Simulation summary

When Na3BO3 [P63/m, hexagonal] is calculated with r2SCAN, the theoretical density is 2.51 g/cc, the energy relative to competing phases is 30 meV atom⁻¹ and the crystal binding energy relative to isolated atoms is 4.68 eV atom⁻¹.

When KScO2 [R-3m, rhombohedral] is calculated with PBEsol, the heat of formation is -2.9 eV atom⁻¹.

When cubic BaTiO3 [Pm-3m, cubic] is calculated with PBEsol (remark: doubtful), the lowest optical-branch frequency at the BZ center (negative for an imaginary mode) is -180.0 cm-1.

When α-B (P = 7.5 GPa) is calculated with PBEsol, the length of lattice vector a is 4.819 angstrom, the lattice parameter c is 12.37 angstrom, the theoretical density is 2.598 g/cc, the average nearest-neighbour interatomic distance is 1.706 angstrom, the shortest B–neighbor distance in the first coordination shell is 1.648 angstrom and the largest B–ligand distance in the first coordination shell is 1.952 angstrom. As measured, B (phase not stated) at ambient pressure has a density of 2.34 g/cm³ (298 K). As measured, B (α-rhombohedral, R-3m) at ambient pressure has a = 4.908, c = 12.567 Å (hexagonal cell).

When orthorhombic FeSe2 (P = 2 GPa) is calculated with r2SCAN, the calculated energy band gap is 0.8 eV. Measurements on FeSe2 (Pnnm) at ambient pressure find a band gap of 0.9 eV.

We ran HSE06 on zinc-blende AlP (under +1.5% shear between [001] and [110]) and found that its calculated energy band gap is 2.2 eV. In the lab, unstrained AlP (zincblende, F-43m) shows a band gap of 2.45 eV (298 K, indirect).

We ran LDA on ordered Mg2Si0.25Ge0.75 [Pm-3m, cubic] and found that its bulk elastic modulus is 57 GPa.

We ran r2SCAN on BaSr2Ca4Hg [P4/mmm, tetragonal] and found that its net magnetic moment μ is 0.0 Bohr magnetons per atom.

We ran r2SCAN on ThCuSn [P63/mmc, hexagonal] and found that its theoretical density is 9.65 g/cc, its energy relative to competing phases is 16 meV atom⁻¹, its crystal binding energy relative to isolated atoms is 4.87 eV atom⁻¹ and its N(EF) is 0.93 per eV per atom.

When Li4ZnPF3 [Cmcm] is calculated with r2SCAN, the net magnetic moment μ is 0.0 Bohr magnetons per atom.

We ran GFN1-xTB (tight binding) on ordered Ga3.5Al0.5NAs3 [R3, rhombohedral] and found that its arithmetic mean of the Voigt and Reuss shear moduli is 33.43 GPa, its polycrystalline Young's modulus (Hill) is 85.23 GPa, its elastic stiffness coefficient c11 is 113.0 GPa, its elastic stiffness coefficient c12 is 51.35 GPa, its elastic stiffness coefficient c13 is 34.42 GPa and its elastic stiffness coefficient c33 is 103.8 GPa.

We ran r2SCAN on YIr2B2 [Fddd] and found that its heat of formation is -0.8 eV atom⁻¹.